Computed values

formula & symmetry & method & nearest-neighbour Li–S distance [Å] & nearest-neighbour Pm–S distance [Å] \\
\hline
rhombohedral LiPmS2 & R-3m, #166 & r2SCAN & 2.78 & 2.81 \\